DFT results

Compound  Space group  Theory  Bulk elastic modulus [GPa]  experimental value
K₂Cd(CN)₄ (potassium tetracyanocadmate)  Fd3̄m, no. 227  B3LYP  15  -
Mg₅CdO₆  C2/m, no. 12  r²SCAN  161  -
NpMn₂Ge₂  I4/mmm, no. 139  r²SCAN  82  -
fcc gold  -  r2SCANh  155  bulk modulus = 171 GPa